DFT results

zincblende indium phosphide [F4̄3m, no. 216], carbon on the phosphorus site neighboring tin on the indium site; HSE06; net spin moment (charge 0): 0 μB
rhombohedral LaAlO3 [R-3c], Ca on La's site next to N on O's site; HSE06 (remark: Ca_La–N_O(+5) may not be converged); net spin moment (charge +5): 1 μB
2H-tungsten diselenide [P6₃/mmc, no. 194], chlorine on the selenium site; HSE06; net spin moment (charge +1): 0 μB; net spin moment (charge 0): 1 μB
beta-gallium oxide [C2/m, no. 12], indium on the gallium site neighboring lithium on the gallium site; HSE06; net spin moment (charge -1): 1 μB; net spin moment (charge -2): 0 μB
2H-molybdenum disulfide, fluorine on the sulfur site neighboring oxygen on the sulfur site; HSE06; net spin moment (charge +1): 0 μB; net spin moment (charge 0): 1 μB; net spin moment (charge -1): 0 μB
alpha-germanium, bismuth substitutional neighboring a carbon substitutional; HSE06; net spin moment (charge +1): 0 μB; net spin moment (charge 0): 1 μB; net spin moment (charge -1): 0 μB
bixbyite indium oxide [Ia3̄, no. 206], carbon on the oxygen site; HSE06 (remark: C_O(+6) may not be converged); net spin moment (charge +6): 0 μB
m-hafnium oxide, calcium on the hafnium site neighboring zirconium on the hafnium site; HSE06 (remark: the host may rearrange around Ca_Hf–Zr_Hf(0)); net spin moment (charge 0): 0 μB
monoclinic ZrO2 [P21/c], Ga on Zr's site next to Mg on Zr's site; HSE06; net spin moment (charge -3): 0 μB
ZrSiO4 [I41/amd], F on O's site next to N on O's site; HSE06; net spin moment (charge +2): 0 μB; net spin moment (charge +1): 1 μB; net spin moment (charge 0): 0 μB
wurtzite GaN [P63mc], In on Ga's site next to Zn on Ga's site; HSE06; net spin moment (charge 0): 1 μB; net spin moment (charge -1): 0 μB
diamond cubic Si [Fd-3m], Se on Si's site next to a vacancy of Si; HSE06; net spin moment (charge +1): 1 μB; net spin moment (charge -1): 1 μB
cubic yttrium oxide [Ia3̄, no. 206], zirconium on the yttrium site neighboring an oxygen vacancy defect; HSE06; net spin moment (charge +3): 0 μB; net spin moment (charge +2): 1 μB; net spin moment (charge +1): 0 μB; net spin moment (charge 0): 1 μB; net spin moment (charge -2): 1 μB
2H-aluminum nitride, carbon on the nitrogen site neighboring carbon on the nitrogen site; HSE06 (remark: C_N–C_N(+3) may not be converged); net spin moment (charge +3): 1 μB
zincite (zinc oxide), chlorine on the oxygen site neighboring a zinc vacancy defect; HSE06; net spin moment (charge +1): 2 μB; net spin moment (charge 0): 1 μB; net spin moment (charge -1): 0 μB
MgO [Fm-3m], Li on Mg's site next to a vacancy of O; HSE06; net spin moment (charge +1): 0 μB; net spin moment (charge 0): 1 μB; net spin moment (charge -1): 0 μB
4H-silicon carbide, germanium on the silicon site neighboring magnesium on the silicon site; HSE06; net spin moment (charge +1): 3 μB; net spin moment (charge 0): 2 μB; net spin moment (charge -1): 1 μB; net spin moment (charge -2): 0 μB
HfZrO4 [Pc], La on Zr's site next to Mg on Hf's site, an ordered alloy; HSE06; net spin moment (charge -3): 0 μB
diamond (carbon), sulfur substitutional neighboring a sulfur substitutional; HSE06; net spin moment (charge +2): 0 μB; net spin moment (charge +1): 1 μB; net spin moment (charge 0): 0 μB; net spin moment (charge -1): 1 μB; net spin moment (charge -2): 0 μB
quartz (silica) [P3₂21, no. 154], arsenic on the silicon site neighboring carbon on the silicon site; HSE06 (remark: the host may rearrange around As_Si–C_Si(-1)); net spin moment (charge -1): 0 μB
zinc-blende GaAs [F-43m], Si on Ga's site next to a vacancy of Ga; HSE06 (remark: another spin is within 0.1 eV); net spin moment (charge 0): 2 μB
IGZO [P2/m, no. 10], tungsten on the indium site neighboring a zinc-on-gallium antisite, long-range-ordered alloy; HSE06; net spin moment (charge +2): 0 μB; net spin moment (charge +1): 1 μB; net spin moment (charge 0): 2 μB
anatase (titanium dioxide), nitrogen on the oxygen site neighboring an oxygen vacancy defect; HSE06 (remark: N_O–v_O(+7) may not be converged; a level of N_O–v_O may be missing); net spin moment (charge +7): 0 μB
cassiterite (tin dioxide), silicon on the tin site; HSE06; net spin moment (charge +1): 1 μB; net spin moment (charge 0): 0 μB
fluorite calcium fluoride, lanthanum on the calcium site neighboring a fluorine vacancy defect; HSE06 (remark: La_Ca–v_F(+2) is lower with its parts further apart); net spin moment (charge +2): 0 μB
h-boron nitride, hydrogen interstitial; HSE06; net spin moment (charge +1): 0 μB; net spin moment (charge -1): 0 μB
alpha-tin monoxide [P4/nmm, no. 129], sodium on the tin site neighboring an oxygen vacancy defect; HSE06; net spin moment (charge +1): 0 μB
2H-tungsten disulfide [P6₃/mmc, no. 194], sulfur–tungsten divacancy; HSE06 (remark: another spin is within 0.1 eV); net spin moment (charge -2): 0 μB